compound & space group & method & result \\
\hline
Al2BP2As & P3m1 & DFT-LDA & conventional cell volume (6 atoms) 107.5 Å³ \\
Li$_{2}$Hg$_{2}$O$_{4}$ & P$\bar{1}$ & r2SCAN meta-GGA & conventional cell volume 101.3 Å³; number of atoms in the cell 8 \\
Rh$_{6}$IrFe$_{2}$ & C2/m & DFT (PBEsol) & conventional cell volume 236.9 Å³; number of atoms in the cell 18 \\
VPu$_{6}$O$_{12}$ & R$\bar{3}$ & r2SCAN meta-GGA & conventional cell volume (hexagonal axes) 807.7 Å³; number of formula units Z 3 \\
AlRu$_{4}$Ta$_{3}$ & P4/mmm & MACE-MPA-0 (machine-learned potential) & conventional cell volume (Z = 1) 122.3 Å³; volume per atom 15.28 Å³ \\
Fe$_{4}$LaCaGe$_{4}$ & P4/mmm & r2SCAN meta-GGA & conventional cell volume 178.0 Å³; number of formula units Z 1 \\
NaKTeBr$_{4}$Cl$_{2}$ & C2 & r2SCAN meta-GGA & conventional cell volume (Z = 2) 625.6 Å³ \\
ZrY$_{3}$N$_{4}$ & Cmmm & r2SCAN meta-GGA & conventional cell volume 221.4 Å³; number of formula units Z 2 \\
SnCu$_{2}$Th$_{2}$ & P4/mbm & r2SCAN+rVV10 & conventional cell volume (Z = 2) 224.4 Å³; volume per atom 22.44 Å³ \\
Cs4BeBi2 & R-3m & DFT (PBEsol) & conventional cell volume (hexagonal axes, Z = 3) 1057 Å³; volume per atom 50.31 Å³ \\
Mo$_{5}$Ta & P$\bar{3}$m1 & PET-OMat-S (machine-learned potential) & conventional cell volume 96.83 Å³; number of formula units Z 1 \\
Mn$_{3}$K$_{2}$P$_{3}$ & Imm2 & r2SCAN meta-GGA & conventional cell volume 357.0 Å³; number of atoms in the cell 16 \\